According to r²SCAN, the (001) surface of CuGa2AsSe2 [I-4m2] has a surface ionization potential (IP) of 4.87 eV.
According to r2SCAN+rVV10, Ca2SeBr2 [P-3m1, no. 164] has a Ca-site Vzz of 0.38 ×10²¹ V/m², a Ca-site field-gradient asymmetry parameter of 0.00, a Ca quadrupolar coupling constant CQ (absolute value) of 0.371 MHz, a highest ν_NQR(Ca) of 0.080 MHz, a Se-site Vzz of -0.94 ×10²¹ V/m² and a Se-site field-gradient asymmetry parameter of 0.00.
According to r2SCAN+rVV10, LiGaGe2Si5As2 [P1, no. 1] has a bulk modulus B0 of 67 GPa.
According to r²SCAN, wurtzite beryllium monosulfide has a pressure derivative of the band gap of -38.0 meV/GPa, a calculated dE_g/d ln V of 3.69 eV, a calculated logarithmic volume derivative of the minimum direct bandgap of -0.26 eV and a bulk modulus of elasticity of 97.1 GPa. When BeS (F-43m) is measured, the bulk modulus is 105 GPa.
According to HSE06, TiNi3 [Pmmn, no. 59] has an elastic-constant Debye temperature TD of 469.3 K.
At the optB88-vdW level, ordered CaAuAs0.5P0.5 [P3m1, no. 156] shows a lowest ω_opt(Γ) (< 0 if imaginary) of 44.42 cm-1.
At the r²SCAN level, Mg2RuH4 [Cmcm] (at 300 K) shows a median free path of the heat carriers of 30 nm and a median group velocity of heat-carrying phonons of 3.5 km s⁻¹.
At the r2SCAN with HSE06 band edges level, an As-site vacancy in BaAs2O6 [C2/c, no. 15] (4e site (0, 0.69, 0.25)) shows a donor level (+1/0) above Ev of 1.83 eV, a donor level (+1/0) below Ec of 3.17 eV, an acceptor level (0/−1) above Ev of 2.60 eV, an acceptor level (0/−1) below Ec of 2.40 eV, a double acceptor level (−1/−2) above Ev of 2.93 eV and a double acceptor level (−1/−2) below Ec of 2.07 eV.
According to r²SCAN, Sr2AgF6 [Cmce, no. 64] has a pressure derivative of the band gap of 5.7 meV/GPa, a calculated dE_g/d ln V of -0.38 eV, a calculated logarithmic volume derivative of the minimum direct bandgap of 0.71 eV, a slope of ln(magnetic moment) vs. ln(volume) of 0.08 and a bulk modulus of elasticity of 67.4 GPa.
According to PBEsol, Cs2Se [Fm-3m] has a lowest ω_opt(Γ) (< 0 if imaginary) of 57.72 cm-1.
At the r2SCAN+U level, Rb2KUF6 [P21/c, no. 14] shows an electron density-of-states effective mass of 0.34 m0, a Nc at 300 K of 4.9e+18 cm^-3, an energy difference from the first conduction band to the next with the same spin of 1.64 eV, an E_CBM(opposite spin) − E_CBM of 0.11 eV, a density-of-states mass md* for holes of 45 m0 and a VB effective density of states at 300 K of 7.5e+21 cm^-3.
At the r2SCAN+rVV10 level, the (01-2) surface plane of C18H10CuN4O4 [P-1, no. 2] (terminated by H (out of OH2) over H, C, OH (out of OH2) and NH) shows an energy of occupied surface states above the valence band maximum of 0.48 eV and an average surface stress (fxx + fyy)/2 (positive in tension) of 0.0 N/m.